DFT results

[DFT-PBEsol] C₂HfN₃Nb₄ [R3m, No. 160]: cell volume (hexagonal axes, Z = 3) = 327.3 Å³
[DFT (r2SCAN)] O₂Sr [C2/c, No. 15]: cell volume = 181.1 Å³, number of atoms in the cell = 12, volume per atom = 15.09 Å³
[AM05] CdK₂O₄Ti [I4̄, No. 82]: cell volume (Z = 2) = 283.6 Å³
[vdW-DF-cx] ReTcTe₄ [P1̄, No. 2]: cell volume (Z = 2) = 298.3 Å³
[MACE-MPA-0 (machine-learned potential)] MoNTa [P4/nmm, No. 129]: cell volume (Z = 2) = 73.50 Å³
[DFT (r2SCAN)] Sr2ScHO3 [I4mm]: cell volume (14 atoms) = 209.9 Å³, volume per atom = 14.99 Å³
[r2SCAN+rVV10] stillwellite-type BO₅PSr: cell volume = 274.8 Å³, number of atoms in the cell = 24
[PET-OMAD-S (machine-learned potential)] TiW₃ [Fm3̄m, No. 225]: cell volume (16 atoms) = 248.7 Å³
[PET-OMat-S (machine-learned potential)] CoCuHf₂Sn₂ [P3m1, No. 156]: cell volume = 111.2 Å³, number of formula units Z = 1
[r2SCAN+rVV10] FNaSn [P4/mmm, No. 123]: cell volume = 58.98 Å³, number of formula units Z = 1
[MACE-MPA-0+D3(BJ) (machine-learned potential)] Sb2Se2ICl [C2/m]: cell volume (24 atoms) = 721.9 Å³
[PET-OMAD-S+D3(BJ) (machine-learned potential)] C18H12Br4 [P-1]: cell volume = 403.3 Å³, number of atoms in the cell = 34
[DFT (r2SCAN)] umangite (Cu₃Se₂): cell volume = 173.3 Å³, number of atoms in the cell = 10, volume per atom = 17.33 Å³
[DFT (r2SCAN)] Ca3GeS4 [Pmm2]: cell volume = 181.3 Å³, number of atoms in the cell = 8
[DFT-PBE] CrB-type PdZr: cell volume = 154.0 Å³, number of atoms in the cell = 8, volume per atom = 19.25 Å³
[r2SCAN+D4] Ga₂Sb₂Se₃ [R3m, No. 160]: cell volume (hexagonal axes, 21 atoms) = 568.9 Å³, volume per atom = 27.09 Å³